DFT results

DFT (PBE) predicts that monoclinic Ge4STeSe2 [#6] (-1% biaxial strain in the (001) plane) has a theoretical band gap Eg of 0.63 eV.
hybrid DFT (HSE06) predicts that orthorhombic MoO2F2 [#42] has a theoretical band gap Eg of 4.42 eV.